| compound | space group | system | method | remark | result |
|---|---|---|---|---|---|
| InSe₃ | P1 | - | r²SCAN and r²SCAN+rVV10 | - | low-frequency dielectric constant 13.7 |
| C₁₃H₆F₄I₂N₂S | P1̄ | - | r²SCAN+rVV10 | - | ΔH_f -0.24 eV/atom |
| CuCsGeSe₃ | P222₁ | - | Boltzmann equation in r²SCAN | - | relative coherence contribution to the lattice thermal conductivity at 300 K (r2SCAN) 10 %; max-to-min anisotropy ratio of the phonon thermal conductivity at 300 K from r²SCAN BTE calculations 1.72; minimum over directions of the lattice thermal conductivity κ_l at 300 K from r2SCAN Boltzmann transport 0.89 W m⁻¹ K⁻¹; r2SCAN average phonon linewidth-to-frequency ratio at 300 K 3.0 %; κ_l,avg (300 K, phonon BTE, r2SCAN) 1.26 W m⁻¹ K⁻¹ |
| Ti₂CuSbP₂ | Pmm2 | - | r²SCAN+SOC | - | DOS within ~0.4 eV of E_F 0.643 states/eV per atom; mixing energy relative to CuTi₂Sb₃ and CuTi₂P₃ in the P4̄m2 structure 91.31 meV/atom |
| SrPd2SiAs | I4mm | - | r2SCAN | - | number of 4p electrons per arsenic atom in filled states 4.0; centre of gravity of the occupied As 4p states with respect to the Fermi energy -3.43 eV |
| CaAl2Si2-type Cd₂BaAs₂ | P3̄m1 | In_Cd, under the most favorable growth conditions for the defect | r²SCAN+rVV10 with HSE06 band edges | - | formation energy for E_F in the middle of the band gap 0.17 eV |
| CuYTe₂ | P3m1 | Ho_Y, under the most favorable growth conditions for the defect | r²SCAN+rVV10 with HSE06 band edges | - | defect formation energy of the 0 charge state for E_F at the valence band edge 0.05 eV |
| BaCu₂O₂(001)/PrScO₃(101) | - | - | r²SCAN+rVV10 | - | W_sep 2.24 J/m²; minimum interfacial distance 1.91 Å; interface dipole potential -0.05 eV |
| Al₂CdZr | P4/mmm | - | LDA | - | mean atomic volume 17.6 Å³/atom |
| InZnCuNb | Pmmm | - | r2SCAN | - | number of 4d electrons per niobium atom in filled states 4.8; centre of gravity of the occupied Nb 4d states with respect to the Fermi energy -1.73 eV; number of 3d electrons per copper atom in filled states 9.7; centre of gravity of the occupied Cu 3d states with respect to the Fermi energy -2.79 eV; number of 3d electrons per zinc atom in filled states 9.9; centre of gravity of the occupied Zn 3d states with respect to the Fermi energy -7.17 eV |
| BeTe | P4₂/mnm | - | r²SCAN+rVV10 | - | mean atomic volume 23.6 Å³/atom |
| CrVGeC | P3̄m1 | - | r2SCAN | - | crystallographic density D_x 6.55 g cm⁻³; E_compound − E_competing phases 18 meV/atom; E_coh 5.21 eV/atom; D(E_F) 0.46 per eV per atom |
| CoC₂N₄H₂ | Pnnm | - | r²SCAN and HSE06 | - | optical permittivity ε_opt 3.27; lattice contribution to the permittivity ε_latt 2.36; index of refraction 1.81; linear birefringence 0.356; reflectance R (hν < E_g) 0.083; electronic polarizability volume 9.53 Å³ per formula unit |
| amorphous silicon yttrium titanium oxynitride (Y/(Si+Y+Ti) = 0.37, Ti/(Si+Y+Ti) = 0.05, N/(N+O) = 0.12) | - | - | r2SCAN | a learned potential made the glass | ΔE_f -3.022 eV/atom |
| Bi₂Ca₂Se₅ | P3̄m1 | - | r²SCAN+SOC | The undoped crystal's own electrons and holes change the coefficient by 10 μV/K or more up to 10¹⁸ per cm³ at 600 K and up to 10¹⁹ at 900 K, and the second set's often at heavier doping and lower temperature too. Those values, of which some even have their sign reversed, hang on the gap, and on giving electrons and holes the same relaxation time. r2SCAN usually makes a gap too narrow. HSE06 gives these bands a gap of 0.72 eV | intrinsic carrier concentration n_i at T = 300 K 2.3e+14 cm^-3; intrinsic carrier concentration n_i at T = 600 K 1.5e+17 cm^-3; intrinsic carrier concentration n_i at T = 900 K 1.8e+18 cm^-3 |
| ZnY₂BaO₅ | I4/mcm | - | DD-r²SCANH with spin-orbit coupling | - | computed energy gap 5.84 eV |
| Ru₃Ba₂B₅ | C2 | - | r2SCAN | - | average Bader volume of Ba 23.6 Å3; average Bader volume of Ru 17.6 Å3; average Bader volume of B 10.3 Å3 |
| Pt₅Pd | C2/m | -1.5% uniaxial deformation along [010] | PBEsol | - | computed energy gap 0.00 eV |
| La2Be2GeO7 | P-421m | holes | HSE06+SOC | - | (PF/τ)_max (300 K) 5.5 ×10¹⁰ W/(m K² s); (PF/τ)_max (600 K) 9.2 ×10¹⁰ W/(m K² s); (PF/τ)_max (900 K) 10 ×10¹⁰ W/(m K² s) |
| C₁₂H₁₂FN₅O₃ | P1̄ | - | r²SCAN+rVV10 | - | shortest H–O bond length 0.97 Å; shortest H–N bond length 1.02 Å; shortest C–H bond length 1.08 Å; shortest C–O bond length 1.26 Å; shortest C–N bond length 1.31 Å; shortest C–F bond length 1.35 Å |
| orthorhombic InLaO₃ | Pnma | Hᵢ | r²SCAN with HSE06 band edges | - | (−1/+1) charge transition level above the VBM 3.82 eV; (−1/+1) charge transition level below the CBM 0.48 eV |
| PdRb₄Si₂O₇ | P1̄ | - | r2SCAN | - | density of states effective mass for electrons 5.7 m_e; N_C (300 K) 3.4e+20 cm^-3; splitting between the lowest and second-lowest conduction bands 1.03 eV; hole effective mass 9.8 m_e; valence-band density-of-states effective mass 14 m_e; N_v at 300 K 1.3e+21 cm^-3 |
| AuMg₃Sr | P2₁/m | - | r2SCAN | - | shear modulus μ 9.6 GPa; Young's modulus 26.5 GPa; Poisson ratio 0.38; crystallographic density D_x 4.64 g cm⁻³; incompressibility K 36.8 GPa; universal elastic anisotropy (A_U) 11 |
| CdHg₃H₄ | Immm | - | r²SCAN+rVV10 | - | L* (CIELAB colour) 70; CIELAB red-green coordinate a* -6; b* -2; C* 7 |